Q: What does r²SCAN give for MgCu2In (space group P63/mmc)?
A: The absorption of a small sphere in water (400 to 700 nm) is 15 μm²/μm³ and the absorption of a small sphere in water (700 to 1350 nm) is 4.6 μm²/μm³.

Q: What does r²SCAN give for La2NSe (space group R3m)?
A: The absorption of a small sphere in water (400 to 700 nm) is 8.9 μm²/μm³ and the absorption of a small sphere in water (700 to 1350 nm) is 4.7 μm²/μm³.

Task: estimate the r²SCAN result for ZrAg2Zn3 (space group P4/mmm).
Answer: absorption of a small sphere in water (400 to 700 nm) 23 μm²/μm³ and absorption of a small sphere in water (700 to 1350 nm) 3.1 μm²/μm³

Task: estimate the r²SCAN result for Ni3RhZn4 (space group Pmmm).
Answer: absorption of a small sphere in water (400 to 700 nm) 23 μm²/μm³ and absorption of a small sphere in water (700 to 1350 nm) 5.2 μm²/μm³

Task: estimate the r²SCAN result for Sc2Mg (space group Cmcm).
Answer: absorption of a small sphere in water (400 to 700 nm) 22 μm²/μm³ and absorption of a small sphere in water (700 to 1350 nm) 5.3 μm²/μm³

Q: What does r²SCAN give for La2Ni4GaAs3 (space group P-4m2)?
A: The absorption of a small sphere in water (400 to 700 nm) is 17 μm²/μm³ and the absorption of a small sphere in water (700 to 1350 nm) is 8.8 μm²/μm³.

Task: estimate the r²SCAN result for ScNi2P2 (space group I4/mmm).
Answer: absorption of a small sphere in water (400 to 700 nm) 16 μm²/μm³ and absorption of a small sphere in water (700 to 1350 nm) 5.7 μm²/μm³

Q: What does r²SCAN give for Mg3PtAl3Si2 (space group P-62m)?
A: The absorption of a small sphere in water (400 to 700 nm) is 9.0 μm²/μm³ and the absorption of a small sphere in water (700 to 1350 nm) is 3.9 μm²/μm³.

Q: What does r²SCAN give for Lu5Ir2 (space group C2/c)?
A: The absorption of a small sphere in water (400 to 700 nm) is 16 μm²/μm³ and the absorption of a small sphere in water (700 to 1350 nm) is 7.2 μm²/μm³.

Q: What does r²SCAN give for Hf3Rh4 (space group R-3)?
A: The absorption of a small sphere in water (400 to 700 nm) is 13 μm²/μm³ and the absorption of a small sphere in water (700 to 1350 nm) is 5.0 μm²/μm³.

Task: estimate the r²SCAN result for ScMgZrZn (space group P4mm).
Answer: absorption of a small sphere in water (400 to 700 nm) 18 μm²/μm³ and absorption of a small sphere in water (700 to 1350 nm) 4.7 μm²/μm³

Task: estimate the r²SCAN result for Sr2Zn7Ga (space group P-4m2).
Answer: absorption of a small sphere in water (400 to 700 nm) 24 μm²/μm³ and absorption of a small sphere in water (700 to 1350 nm) 4.2 μm²/μm³

Task: estimate the r²SCAN+rVV10 result for Ag3HfS4 (space group P-43m).
Answer: absorption of a small sphere in water (400 to 700 nm) 2.4 μm²/μm³ and absorption of a small sphere in water (700 to 1350 nm) 4.5 μm²/μm³

Task: estimate the r²SCAN result for VPt5Ge (space group P4/mmm).
Answer: absorption of a small sphere in water (400 to 700 nm) 7.9 μm²/μm³ and absorption of a small sphere in water (700 to 1350 nm) 3.1 μm²/μm³

Q: What does r²SCAN give for Ta3W2Ir (space group P4/mmm)?
A: The absorption of a small sphere in water (400 to 700 nm) is 13 μm²/μm³ and the absorption of a small sphere in water (700 to 1350 nm) is 3.4 μm²/μm³.

Task: estimate the r²SCAN result for Ca2Pd3Au (space group R-3m).
Answer: absorption of a small sphere in water (400 to 700 nm) 22 μm²/μm³ and absorption of a small sphere in water (700 to 1350 nm) 5.1 μm²/μm³